Ni₂CoSc₃ (P4/mmm, No. 123) / r2SCAN / unscreened Drude ħω_p: 5.46 eV / lowest bare plasma energy over all polarisations: 4.83 eV / lowest bulk plasmon energy: 13.92 eV / solar absorptance of an opaque sample: 45 % / visible light transmittance of a 10 nm film: 40 % / hyperbolic bandwidth: 0.00 eV